Computed values

Np4S10U (I4/m) | r²SCAN | hole effective mass in the ab plane 15 m0 | hole effective mass along the c axis 3.2 m0
C4N4NiTl2 (P2_1/c) | r²SCAN | hole effective mass along the b axis 2.6 m0 | effective mass of holes at 7° to the ab-plane normal 5.3 m0 | effective hole mass along a direction 7° from the a axis 6.0 m0